Computed values

MgAu2CoC [P4/mmm] by DFT-r2SCAN -> unit cell volume 72.27 Å³, number of atoms in the cell 5
Zr2IrAu [Pmc2_1] by DFT-PBEsol -> unit cell volume 151.5 Å³, number of atoms in the cell 8, volume per atom 18.94 Å³
BiMoN3 [Cmcm] by DFT-HSE06 -> unit cell volume (Z = 4) 289.7 Å³
WNi2 [P6/mmm] by WC -> unit cell volume 36.26 Å³, number of atoms in the cell 3